First-principles data

formula; symmetry; theory; remark; result
Ag3F7Si; Cm; r²SCAN+SOC; "The undoped crystal's own electrons and holes change the coefficient by 10 μV/K or more up to 10¹⁸ per cm³ at 900 K, and the second set's often at heavier doping and lower temperature too. Those values hang on the gap, and on giving electrons and holes the same relaxation time. r2SCAN usually makes a gap too narrow. HSE06 gives these bands a gap of 2.96 eV; The holes are so heavy that they may hop rather than move in bands, which the calculation assumes"; "Seebeck coefficient α (undoped, direction of maximum σ, T = 900 K) -796 uV/K; intrinsic Seebeck coefficient along the second most conductive axis at 900 K -896 uV/K; Seebeck coefficient S of the undoped material at 900 K along the principal axis of lowest conductivity -833 uV/K"
MoNTa; P4/nmm; r²SCAN+SOC; The undoped crystal's own electrons and holes change the coefficient by 10 μV/K or more up to 10²¹ per cm³ at 300 K, up to 10²¹ at 600 K and up to 10²¹ at 900 K, and the second set's often at heavier doping and lower temperature too. Those values hang on the overlap, and on giving electrons and holes the same relaxation time. r2SCAN can close a real gap. HSE06 gives these bands no gap; "300 K thermoelectric power (TEP) without doping 1 uV/K; 600 K thermoelectric power (TEP) without doping 4 uV/K; 900 K thermoelectric power (TEP) without doping 7 uV/K"
Sb2Se3; P21/m; HSE06+SOC; -; Seebeck coefficient α (undoped, direction of maximum σ, T = 900 K) 30 uV/K
AuCsSe3; C2/c; r²SCAN+SOC; The undoped crystal's own electrons and holes change the coefficient by 10 μV/K or more up to 10¹⁸ per cm³ at 900 K, and the second set's often at heavier doping and lower temperature too. Those values hang on the gap, and on giving electrons and holes the same relaxation time. r2SCAN usually makes a gap too narrow. HSE06 gives these bands a gap of 1.71 eV; "600 K thermoelectric power (TEP) without doping -350 uV/K; 900 K thermoelectric power (TEP) without doping -227 uV/K"